{"formula": "cubic CaYHg2", "sg": "Fm-3m", "xc": "r2SCAN meta-GGA", "clean-limit coherence length (r2SCAN) [nm]": 3223, "intrinsic London penetration depth calculated with r²SCAN [nm]": 43, "electron–phonon coupling constant times mean square phonon energy [meV²]": 46, "logarithmic average phonon frequency ω_log in r2SCAN [meV]": 7.8}